Computed values

AK13 run on MgZnGeO4 (Imma) finished: hole mass (harmonic mean over directions) = 1.110 m_e